First-principles data

formula  space group  method  remark  result
NbFe₆Ge₆  P6/mmm  r²SCAN  -  highest phonon frequency 337 cm-1; mean phonon frequency 193 cm-1; Debye temperature of the mean phonon frequency 371 K; widest phonon gap 0 cm-1; zero point energy 35.9 meV/atom; isochoric specific heat at 298 K 0.347 J/(g K)
CrTeSe₄  C2/m  r2SCAN+rVV10  may be too low, without LO-TO splitting  highest phonon frequency 280 cm-1
Mg₃₀ZnFeO₃₂  P4/mmm  r2SCAN+U  -  highest phonon frequency 695 cm-1; highest longitudinal phonon frequency at gamma 692 cm-1; mean phonon frequency 393 cm-1; Debye temperature of the mean phonon frequency 754 K; widest phonon gap 0 cm-1; zero point energy 73.1 meV/atom
Sr₂HoMoO₆  P2₁/c  r2SCAN+U  -  highest phonon frequency 787 cm-1; mean phonon frequency 296 cm-1; Debye temperature of the mean phonon frequency 568 K; widest phonon gap 81 cm-1; zero point energy 55.1 meV/atom; isochoric specific heat at 298 K 0.385 J/(g K)
GaSbO₃  R-3  r2SCAN+rVV10  -  highest phonon frequency 759 cm-1; mean phonon frequency 357 cm-1; Debye temperature of the mean phonon frequency 685 K; widest phonon gap 17 cm-1; zero point energy 66.4 meV/atom; isochoric specific heat at 298 K 0.398 J/(g K)
Na₂GeS₃  P2₁/c  r²SCAN  -  highest phonon frequency 453 cm-1; highest longitudinal phonon frequency at gamma 453 cm-1; mean phonon frequency 193 cm-1; Debye temperature of the mean phonon frequency 371 K; widest phonon gap 72 cm-1; zero point energy 35.9 meV/atom
MgZrPt₂Bi₂  I-42d  r²SCAN  may be too low, without LO-TO splitting  highest phonon frequency 226 cm-1
AlB₂  P6/mmm  r²SCAN  -  highest phonon frequency 1017 cm-1; mean phonon frequency 508 cm-1; Debye temperature of the mean phonon frequency 975 K; widest phonon gap 0 cm-1; zero point energy 94.5 meV/atom; isochoric specific heat at 298 K 0.970 J/(g K)
ZnCo₂SbO₆  P1  r2SCAN+U  -  highest phonon frequency 687 cm-1; highest longitudinal phonon frequency at gamma 687 cm-1; mean phonon frequency 356 cm-1; Debye temperature of the mean phonon frequency 682 K; widest phonon gap 0 cm-1; zero point energy 66.1 meV/atom
Sr₅Cu₂O₈  I4/mmm  r²SCAN  -  highest phonon frequency 617 cm-1; highest longitudinal phonon frequency at gamma 605 cm-1; mean phonon frequency 286 cm-1; Debye temperature of the mean phonon frequency 548 K; widest phonon gap 0 cm-1; zero point energy 53.1 meV/atom
La2H4S  R-3m  r²SCAN  -  highest phonon frequency 1222 cm-1; highest longitudinal phonon frequency at gamma 1222 cm-1; mean phonon frequency 567 cm-1; Debye temperature of the mean phonon frequency 1088 K; widest phonon gap 84 cm-1; zero point energy 105.5 meV/atom
CdP2O6  C2/c  r²SCAN  -  highest phonon frequency 1365 cm-1; highest longitudinal phonon frequency at gamma 1360 cm-1; mean phonon frequency 502 cm-1; Debye temperature of the mean phonon frequency 963 K; widest phonon gap 107 cm-1; zero point energy 93.4 meV/atom
Sc₃Ni₂₀B₆  Fm-3m  r²SCAN  -  highest phonon frequency 541 cm-1; mean phonon frequency 271 cm-1; Debye temperature of the mean phonon frequency 520 K; widest phonon gap 130 cm-1; zero point energy 50.4 meV/atom; isochoric specific heat at 298 K 0.449 J/(g K)
NH₄VO(PO₄)·H₂O  P2₁  r2SCAN+U+rVV10  -  highest phonon frequency 3570 cm-1; highest longitudinal phonon frequency at gamma 3570 cm-1; mean phonon frequency 985 cm-1; Debye temperature of the mean phonon frequency 1889 K; widest phonon gap 1257 cm-1; zero point energy 183.1 meV/atom
Ca₃AsCl₃  Pm-3m  r2SCAN+rVV10  -  highest phonon frequency 304 cm-1; highest longitudinal phonon frequency at gamma 304 cm-1; mean phonon frequency 156 cm-1; Debye temperature of the mean phonon frequency 299 K; widest phonon gap 18 cm-1; zero point energy 29.0 meV/atom
Cd₂BeO₃  Cmc2₁  r²SCAN  -  highest phonon frequency 823 cm-1; highest longitudinal phonon frequency at gamma 823 cm-1; mean phonon frequency 361 cm-1; Debye temperature of the mean phonon frequency 693 K; widest phonon gap 54 cm-1; zero point energy 67.2 meV/atom
BaSnTe₂  P2₁/c  r2SCAN+rVV10  -  highest phonon frequency 158 cm-1; highest longitudinal phonon frequency at gamma 158 cm-1; mean phonon frequency 86 cm-1; Debye temperature of the mean phonon frequency 165 K; widest phonon gap 0 cm-1; zero point energy 16.0 meV/atom
ordered Sc₂Te₂.₅S₀.₅  C2/m  r2SCAN+rVV10  -  highest phonon frequency 281 cm-1; mean phonon frequency 143 cm-1; Debye temperature of the mean phonon frequency 274 K; widest phonon gap 0 cm-1; zero point energy 26.5 meV/atom; isochoric specific heat at 298 K 0.280 J/(g K)
Pt3Ge2  Pnma  r²SCAN  -  highest phonon frequency 246 cm-1; mean phonon frequency 127 cm-1; Debye temperature of the mean phonon frequency 245 K; widest phonon gap 0 cm-1; zero point energy 23.7 meV/atom; isochoric specific heat at 298 K 0.164 J/(g K)
NbSn₂  Fddd  r²SCAN  -  highest phonon frequency 239 cm-1; mean phonon frequency 130 cm-1; Debye temperature of the mean phonon frequency 249 K; widest phonon gap 0 cm-1; zero point energy 24.2 meV/atom; isochoric specific heat at 298 K 0.218 J/(g K)
KLi₄NbO₅  P-1  r²SCAN  -  highest phonon frequency 818 cm-1; mean phonon frequency 388 cm-1; Debye temperature of the mean phonon frequency 744 K; widest phonon gap 9 cm-1; zero point energy 72.2 meV/atom; isochoric specific heat at 298 K 0.843 J/(g K)
knebelite (MnFeSiO₄)  -  r2SCAN+U  -  highest phonon frequency 1019 cm-1; highest longitudinal phonon frequency at gamma 1019 cm-1; mean phonon frequency 406 cm-1; Debye temperature of the mean phonon frequency 779 K; widest phonon gap 229 cm-1; zero point energy 75.5 meV/atom
YBiF₆  Fm-3m  r²SCAN  -  highest phonon frequency 572 cm-1; mean phonon frequency 195 cm-1; Debye temperature of the mean phonon frequency 374 K; widest phonon gap 87 cm-1; zero point energy 36.3 meV/atom; isochoric specific heat at 298 K 0.437 J/(g K)
Zr2Ni2InBi  I-42d  r²SCAN  -  highest phonon frequency 244 cm-1; highest longitudinal phonon frequency at gamma 244 cm-1; mean phonon frequency 162 cm-1; Debye temperature of the mean phonon frequency 310 K; widest phonon gap 10 cm-1; zero point energy 30.1 meV/atom